Calculated properties

WY$_{2}$O$_{6}$ (space group P2/c) by r²SCANh → net moment 0.00 μB per atom
Cd6S2Se3Te (space group Cm) by DFT (LDA) → shear modulus (Hill average) 16.12 GPa, Young's modulus (Hill average) 44.12 GPa, Poisson's ratio (Hill average) 0.368, longitudinal speed of sound in a polycrystal 3.725 km/s, transverse speed of sound in a polycrystal 1.701 km/s
Heusler AlCo$_{2}$Ti, tantalum incorporated on the cobalt sublattice (TaCo), 25% Ta-doped by LDA (VWN) → density of states within about 0.4 eV of the Fermi level 0.940 states/eV per atom, net spin moment of the cell 0.000 μB, largest spin moment on one atom 0.000 μB
Ga$_{3}$Rh$_{2}$Sr (space group Cmcm) by DFT-r2SCAN → states at the Fermi level per eV per atom of its element (Sr 4d) 0.37, states at the Fermi level per eV per atom of its element (Rh 4d) 0.38, states at the Fermi level per eV per atom of its element (Ga 4s) 0.030, states at the Fermi level per eV per atom of its element (Ga 4p) 0.27
SrZnNiF6 (space group P-31c) by r²SCAN+U and HSE06 → static permittivity 6.6
Ba2AlSe4 (space group P21/c) by r²SCAN+rVV10 → nearest neighbours (Al–Se) 2.33 Å, nearest neighbours (Se–Se) 2.39 Å, nearest neighbours (Ba–Se) 3.23 Å
Sr2YTaO6 (space group P21/c), Ti on Ta's site by r²SCAN with HSE06 band edges (remark: further charges may be stable) → transition level above valence band (0/-1) 1.25 eV, transition level below conduction band (0/-1) 4.23 eV, transition level above valence band (-1/-2) 5.26 eV, transition level below conduction band (-1/-2) 0.22 eV
GaInSb$_{2}$ (space group P$\bar{4}$m2), superlattice with 4/4 periodicity by PBE0 (remark: doubtful: differences from other cells or methods may come from unequal k-meshes, smearings or other settings) → calculated band gap 0.83 eV [measured: Ga0.5In0.5Sb (alloy, F-43m): band gap 0.34 eV]
Bi$_{2}$GeO$_{5}$ (100) (Cmc2$_{1}$) with a Pd (100) (Fm$\bar{3}$m) overlayer, lattice match 2 by r²SCAN+rVV10 → shortest distance across 2.08 Å, interface dipole -0.253 eV
Pd$_{3}$Ba$_{4}$Ge (space group Pmm2) by DFT-r2SCAN → shear modulus 9.8 GPa, Young's modulus 26.4 GPa, Poisson ratio 0.35, density 6.15 g/cm³, hydrostatic bulk modulus 28.4 GPa, universal anisotropy index 0.91
ZnAu$_{4}$Sc$_{2}$Ca (space group R$\bar{3}$m) by DFT-r2SCAN → elastic constant (C11) 137 GPa, elastic constant (C12) 55.4 GPa, elastic constant (C13) 40.1 GPa, elastic constant (C33) 54.5 GPa, elastic constant (C44) 3.5 GPa, elastic constant (C14) -4.9 GPa
MgGeN2 (space group I-42d), at 3 GPa by DFT-r2SCAN (remark: without LO-TO splitting) → top optical phonon 770 cm⁻¹
P-31m Ta2N(0001) on P63/mmc Mg(0001) by r²SCAN+rVV10 → work of separation 3.19 J/m², shortest distance across 3.01 Å, contact potential 1.01 eV
Hg$_{5}$Ba (space group P6/mmm), (0001) face by DFT-r2SCAN → work function 3.66 eV
PtPd$_{2}$Mg$_{8}$ (space group C2/m) by DFT-r2SCAN → colour CIELAB (L*) 88, colour CIELAB (a*) -1, colour CIELAB (b*) 3, colour CIELAB (C*) 3
CoI$_{3}$ (space group R$\bar{3}$), P = 6 GPa by r²SCAN+rVV10 → lowest optical phonon at the zone centre (negative if imaginary) 75.42 cm⁻¹
La3Ga5O12 (space group Ia-3d) by DFT-r2SCAN → shear modulus 76.1 GPa, Young's modulus 197 GPa, Poisson ratio 0.30, density 6.26 g/cm³, hydrostatic bulk modulus 161 GPa, universal anisotropy index 0.00
RuPSe (space group P21/c), P vacancy by DFT-HSE06 (remark: further charges may be stable) → transition level above valence band (0/-1) 0.43 eV, transition level below conduction band (0/-1) 0.39 eV, transition level above valence band (-1/-2) 0.74 eV, transition level below conduction band (-1/-2) 0.08 eV
In$_{2}$CdAg$_{2}$S$_{5}$ (space group I$\bar{4}$2d) by DD-r²SCANH with spin-orbit coupling → calculated band gap 1.84 eV
WZrO$_{4}$ (space group I4$_{1}$/amd), temperature: 600 K by r²SCAN+U → lattice thermal conductivity 7.4 W/(m K), isotopically pure lattice thermal conductivity 7.4 W/(m K), lattice thermal conductivity in 100 nm grains 6.2 W/(m K), lattice thermal diffusivity 2.0 mm²/s, isochoric heat capacity 3.61 MJ/(m³ K), heat capacity weighted anharmonic linewidth percent of frequency 5.4
Sr2Cu4AuSb3 (space group P-4m2) by DFT-r2SCAN → absorption of a small sphere in water (400 to 700 nm) 17 μm²/μm³, absorption of a small sphere in water (700 to 1350 nm) 8.0 μm²/μm³
Zn$_{17}$Ti$_{2}$ (space group R$\bar{3}$m) by DFT-r2SCAN → field gradient Vzz (Ti) 1.30 ×10²¹ V/m², field gradient's asymmetry (Ti) 0.00, quadrupole coupling size (Ti) 7.75 MHz, highest NQR line (Ti) 1.66 MHz
B2PAs (space group P-4m2), +1.5% shear strain between [100] and [001] by DFT-HSE06 → calculated smallest direct gap 2.007 eV
Ag2ZnGeTe4 (space group I-4), holes by HSE06 + SOC → Seebeck coefficient at 300 K (doping 1e+18 per cm³) 364 μV/K, Seebeck coefficient at 300 K (doping 1e+19 per cm³) 196 μV/K, Seebeck coefficient at 300 K (doping 1e+20 per cm³) 88 μV/K, Seebeck coefficient at 300 K (doping 1e+21 per cm³) 28 μV/K
Sn$_{2}$GeSi (space group I$\bar{4}$2d) by DFT-r2SCAN → shear modulus 39.3 GPa, Young's modulus 96.6 GPa, Poisson ratio 0.23, density 5.02 g/cm³, hydrostatic bulk modulus 59.1 GPa, universal anisotropy index 0.37
Ba4YFe3O12 (space group P-1) by r²SCAN+U → net moment 0.00 μB per atom
CrF2 (space group P21/c) by r²SCAN+U → bulk modulus 66 GPa
NaSr3RuO6 (space group R-3c) by r²SCAN and HSE06 → electronic permittivity 4.16, ionic permittivity 9.90, refractive index 2.04, birefringence 0.056, reflectance below the gap 0.117, electronic polarisability 18.9 Å³ per formula unit
Pt$_{5}$Pd$_{2}$La$_{5}$ (space group C2/m) by DFT-r2SCAN → energy of formation -1.11 eV per atom
ZnPdY$_{2}$ (space group P4/mmm) by DFT-r2SCAN → absorption of a small sphere in water (400 to 700 nm) 27 μm²/μm³, absorption of a small sphere in water (700 to 1350 nm) 6.3 μm²/μm³
InAg$_{6}$Sr$_{2}$ (space group P$\bar{3}$m1) by DFT-r2SCAN → lattice constant a 6.215 Å, lattice constant c 6.252 Å, density 7.440 g/cm³, mean distance to the nearest neighbour 2.932 Å, shortest distance between two atoms 2.815 Å
Zn$_{5}$Rh$_{6}$Si (space group Immm), (0 1 1) face, terminated by a half layer of Zn over Rh, Zn and Rh by DFT-r2SCAN → work function 4.26 eV